Computed values

| crystal | space group | functional | result |
|---|---|---|---|
| La2TiY | Pmmm | PBEsol+DMFT | Sommerfeld coefficient γ 17.840 mJ/(mol K²) |
| ordered Hg0.75Cd0.25Te | P-43m | r²SCAN+rVV10 | phonon entropy Sph(50 K) 29.2 J/(mol K); phonon entropy Sph(100 K) 54.8 J/(mol K); phonon entropy Sph(200 K) 86.4 J/(mol K); phonon entropy Sph(298 K) 105.6 J/(mol K); phonon entropy Sph(600 K) 140.2 J/(mol K); phonon entropy Sph(1000 K) 165.6 J/(mol K) |